DFT results

With r2SCAN, we obtain for Si2BP [I-42d] an in-plane electron effective mass m*ab of 0.23 mₑ and an electron effective mass along c of 2.0 mₑ. Calculations on monoclinic CsRbHgBr4 [P2_1/m] with r2SCAN+rVV10 yield an effective electron mass in the b direction of 0.40 mₑ, an electron effective mass at 9° from the c axis of 0.55 mₑ and a mn* at 9° to the bc-plane normal of 0.73 mₑ. With r2SCAN+U+rVV10, we obtain for rhombohedral Na6TiBr8 [R-3m] an in-plane electron effective mass m*ab of 8.8 mₑ and an electron effective mass along c of 27 mₑ. Calculations on triclinic Y2MoO4(SeO3)2 [P-1] with r2SCAN yield a me* (12° from [100]) of 5.3 mₑ and an electron effective mass at 12° from the normal to the ac plane of 9.5 mₑ. Calculations on triclinic CrSn2F6 [P-1] with r2SCAN+U+rVV10 yield an effective mass of electrons at an angle of 12° to [1−11] of 0.89 mₑ, an electron effective mass at 22° from the normal to the ac plane of 1.3 mₑ and an effective mass of electrons at an angle of 20° to [10−1] of 2.5 mₑ. Calculations on PbMgSi2O6 [C2/c] with r2SCAN yield an electron effective mass at 8° from the c axis of 0.58 mₑ, an effective electron mass in the b direction of 0.80 mₑ and a mn* at 8° to the bc-plane normal of 2.3 mₑ. With r2SCAN, we obtain for monoclinic RbSi3BO8 [C2] an effective mass of electrons at an angle of 18° to the normal of the ab plane of 0.49 mₑ and an effective electron mass m*e (⊥ to that direction) of 0.52 mₑ. Calculations on trigonal ZnBeSe2 [P3m1] with r2SCAN yield an in-plane electron effective mass m*ab of 0.22 mₑ and an electron effective mass along c of 0.18 mₑ.